Simulation summary

Ge2Pd5Y2 [P4/mmm]; r2SCAN; reflectance (λ = 450 nm): 52 %; reflectance (λ = 550 nm): 58 %; reflectance (λ = 633 nm): 66 %; reflectance (λ = 650 nm): 65 %
P4132 Nb3Al2C(100) on Fm-3m TbTe(100); r²SCAN+rVV10; work of interfacial separation: 1.86 J m⁻²; shortest nearest-neighbor distance across the interface: 2.39 angstrom; contact potential V_c: 0.61 eV
InIr3S3Te2 [P212121], (013) surface; r²SCAN+rVV10; specific surface energy: 1.2 J m⁻²
Ni5Sr2Zn12 [R-3m]; r2SCAN; reflectance (λ = 450 nm): 55 %; reflectance (λ = 550 nm): 54 %; reflectance (λ = 633 nm): 60 %; reflectance (λ = 650 nm): 61 %
GaSe2 [P-1]; r²SCAN+rVV10 (remark: without LO-TO splitting); highest optical phonon frequency at Γ: 314 cm-1
Hf5Mo [Cmmm]; HSE06 (remark: without LO-TO splitting); highest optical phonon frequency at Γ: 204 cm-1
chalcopyrite Sb2SiZn, phosphorus-on-silicon substitution; r²SCAN+rVV10 with HSE06 band edges; ZPL position for hole capture by a center of charge 0: 0.64 eV; Franck–Condon shift for hole capture at charge 0: 0.08 eV; PL peak position for radiative hole capture by the 0 charge state: 0.57 eV; emission linewidth at 300 K for hole capture by the 0 charge state: 0.15 eV
MgSe [R3m]; DD-RSH-CAM; computed band gap E_g: 4.3 eV; vs experimental value: MgSe (zinc blende, F-43m): band gap = 4.05 eV (300 K)
CaISn [R-3m]; r²SCAN+rVV10; E_above_hull: 41 meV atom⁻¹; cohesive energy: 3.54 eV/atom; density: 4.51 g cm⁻³; formation energy per atom including spin-orbit coupling: -1.158 eV/atom
La4PtSe2Te [P2/m]; r²SCAN+rVV10; L* (CIELAB colour): 49; CIELAB a* (+ red, − green): 12; yellowness (b*): -10; chroma (C*_ab): 15
CoMgO12Pt6 [Pmmm]; r²SCAN+U; density: 10.73 g cm⁻³; decomposition energy (negative if stable): 0 meV atom⁻¹
H4RaZn [Pnma]; HSE06; computed direct gap E_g^dir: 4.26 eV; computed energy gap including spin-orbit interaction: 4.21 eV; computed E_g^dir (with SOC): 4.25 eV